Computed values

Task: estimate the HSE06 hybrid DFT result for yttrium carbodiimide in C2/m.
Answer: phonon thermal conductivity in the direction of highest conductivity at 300 K from HSE06 Boltzmann transport calculations 12.50 W m-1 K-1

Q: What does r²SCAN+D3(BJ)-ATM give for NaLiTiTeO6 in R3?
A: The average volume per atom is 11.5 Å^3/atom.